Simulation summary

## Nb4In2CN (P-3m1)
DFT-r2SCAN results
mean Bader charge (Nb): 1.18 e
mean Bader charge (In): -0.52 e
mean Bader charge (C): -1.89 e
mean Bader charge (N): -1.77 e

## Na2BeTe2 (Ibam)
r2SCAN+rVV10 results
mean Bader charge (Na): 0.85 e
mean Bader charge (Be): 1.53 e
mean Bader charge (Te): -1.61 e